DFT results

La₂Pd₂Cu (space group Immm); r²SCAN; elastic stiffness C11 124 GPa; elastic stiffness C12 74.2 GPa; elastic stiffness C13 68.2 GPa; elastic stiffness C22 107 GPa; elastic stiffness C23 57.8 GPa; elastic stiffness C33 117 GPa
Hf₂CoAl₃ (space group P6₃/mmc); r²SCAN; elastic stiffness C11 271 GPa; elastic stiffness C12 72.6 GPa; elastic stiffness C13 67.3 GPa; elastic stiffness C33 280 GPa; elastic stiffness C44 112 GPa
Ca₂PdSn₂ (space group C2/m); r²SCAN; elastic stiffness C44 30.9 GPa; elastic stiffness C55 33.8 GPa; elastic stiffness C66 25.3 GPa; elastic stiffness C15 0.1 GPa; elastic stiffness C25 8.1 GPa; elastic stiffness C35 0.5 GPa
CuAuTeSe3 (space group P21/m); r²SCAN; elastic stiffness C46 5.8 GPa
Mg₆Zn₅In (space group P2/m); r²SCAN; elastic stiffness C46 -0.7 GPa
Mg₃Ir₂PdIn₃ (space group P6̄2m); r²SCAN; elastic stiffness C11 191 GPa; elastic stiffness C12 108 GPa; elastic stiffness C13 72.8 GPa; elastic stiffness C33 132 GPa; elastic stiffness C44 43.9 GPa
C₁₄H₂₈CoNa₂O₂₀ (space group P1̄); r2SCAN+U+rVV10; elastic stiffness C45 4.5 GPa; elastic stiffness C46 -1.4 GPa; elastic stiffness C56 -0.5 GPa
Sr₃NiInO₆ (space group C2/c); r2SCAN+U; elastic stiffness C44 52.4 GPa; elastic stiffness C55 85.5 GPa; elastic stiffness C66 53.9 GPa; elastic stiffness C15 27.4 GPa; elastic stiffness C25 -10.3 GPa; elastic stiffness C35 6.2 GPa
MgTi₈O₁₆ (space group P1); r2SCAN+U; elastic stiffness C45 -24.8 GPa; elastic stiffness C46 -5.6 GPa; elastic stiffness C56 -4.0 GPa
TiTaBi (space group P4/nmm); r2SCAN+rVV10; elastic stiffness C11 129 GPa; elastic stiffness C12 56.2 GPa; elastic stiffness C13 38.0 GPa; elastic stiffness C33 69.8 GPa; elastic stiffness C44 15.8 GPa; elastic stiffness C66 45.8 GPa
AgCrSnSe₄ (space group Imma); r²SCAN; elastic stiffness C44 33.6 GPa; elastic stiffness C55 32.2 GPa; elastic stiffness C66 14.9 GPa
CaAl₂Si₆O₁₆ (space group P1); r²SCAN; elastic stiffness C24 1.4 GPa; elastic stiffness C25 -17.2 GPa; elastic stiffness C26 -15.0 GPa; elastic stiffness C34 -2.7 GPa; elastic stiffness C35 -11.9 GPa; elastic stiffness C36 -6.8 GPa